Calculated properties

Crystal & Space group & Method & Reflectivity at 450 nm [%] & Reflectivity at 550 nm [%] & Reflectivity at 633 nm [%] & Reflectivity at 650 nm [%] \\
\hline
Zr3Te4 & C2/m & r²SCAN+rVV10 & 36 & 33 & 30 & 30 \\